Simulation summary

At the HSE06 level, As substituting for O in wurtzite zinc(II) oxide (remark: further charges may be stable) shows a zero-phonon line for hole capture in charge state -1 of 1.91 eV and a mean energy of the phonons coupled to hole capture by a centre of charge -1 of 52 meV.
At the r2SCAN+U level, mullite-type Bi2Fe2Al2O9 shows a ΔE_hull of 17 meV atom⁻¹, a mass density of 6.34 g/cm³ and a ΔE_f with SOC of -2.099 eV/atom.
According to r2SCAN, Pd8Zn2Se in P4/mmm, no. 123 has a mean net atomic charge of Pd from Bader analysis of -0.13 e, a mean net atomic charge of Zn from Bader analysis of 0.58 e and a mean net atomic charge of Se from Bader analysis of -0.13 e.
At the LDA (VWN) level, ScInN2 in Cmmm, no. 65 (superlattice with a 1 + 1 repeat) (remark: doubtful) shows a directional harmonic mean hole mass ⟨1/m_h*⟩⁻¹ of 1.742 m₀.
At the r2SCAN+rVV10 shifted to the HSE06 gap level, C20H24N2O10 in P-1, no. 2 shows a refractive index in the long-wavelength limit of 1.80, an ε_∞ of 3.25, an index of refraction at 589 nm of 1.88, a long-wavelength birefringence of 0.475, an optical birefringence at 589 nm of 0.605 and an Abbe's number of 12.
According to r2SCAN, Pt6SnTe2 in I4mm, no. 107 has an interband ε_2 at 3 eV of 12 and an interband ε_2 at 5 eV of 7.1.
At the PBEsol level, silver tantalate in R-3c, no. 167 (remark: without LO-TO splitting) shows a highest phonon wavenumber at q = 0 (without LO–TO splitting) of 904 cm-1.
At the r2SCAN level, AgRu2(P2O7)2 (01-1) in P-1, no. 2 (outermost layer O, subsurface P and O) shows an E_vac − E_F of 8.15 eV.